Ba2ZnS2F2 (P-4m2) by r2SCAN shifted to the HSE06 gap → static refractive index n(0) 2.05, high-frequency relative permittivity 4.19, RI at 589 nm 2.12, Δn(λ → ∞) 0.076, birefringence Δn at 589 nm 0.093, Abbe coefficient 20
K3Ca2HgF9 (P-3m1) by r2SCAN shifted to the HSE06 gap → static refractive index n(0) 1.44, high-frequency relative permittivity 2.08, RI at 589 nm 1.45, Δn(λ → ∞) 0.001, birefringence Δn at 589 nm 0.001, Abbe coefficient 73
barium strontium tin selenide (BaSr2SnSe4) (Imma, #74) by r2SCAN+rVV10 shifted to the HSE06 gap → static refractive index n(0) 2.55, high-frequency relative permittivity 6.48, RI at 589 nm 2.80, Δn(λ → ∞) 0.022, birefringence Δn at 589 nm 0.048, energy at which direct absorption first reaches 1 per micrometre 2.53 eV
RbCoRuCl6 (C2) by r2SCAN+U+rVV10 shifted to the HSE06 gap → static refractive index n(0) 1.83, high-frequency relative permittivity 3.35, RI at 589 nm 1.92, Δn(λ → ∞) 0.080, birefringence Δn at 589 nm 0.138, energy at which direct absorption first reaches 1 per micrometre 2.23 eV
AgCu2TaS4 (I-42m) by r2SCAN shifted to the HSE06 gap → static refractive index n(0) 2.93, high-frequency relative permittivity 8.61, RI at 589 nm 3.54, Δn(λ → ∞) 0.154, birefringence Δn at 589 nm 0.503, energy at which direct absorption first reaches 1 per micrometre 1.83 eV
gallium tantalate (Pna2_1, #33) by r2SCAN shifted to the HSE06 gap → static refractive index n(0) 2.10, high-frequency relative permittivity 4.42, RI at 589 nm 2.15, Δn(λ → ∞) 0.053, birefringence Δn at 589 nm 0.058, Abbe coefficient 35
copper iridium sulfide (CuIrS2) (P2/m, #10) by r2SCAN shifted to the HSE06 gap → static refractive index n(0) 3.55, high-frequency relative permittivity 12.6, RI at 589 nm 4.04, Δn(λ → ∞) 0.448, birefringence Δn at 589 nm 0.408, energy at which direct absorption first reaches 1 per micrometre 1.30 eV
monoclinic cesium bisulfate by r2SCAN shifted to the HSE06 gap → static refractive index n(0) 1.54, high-frequency relative permittivity 2.37, RI at 589 nm 1.55, Δn(λ → ∞) 0.035, birefringence Δn at 589 nm 0.036, Abbe coefficient 81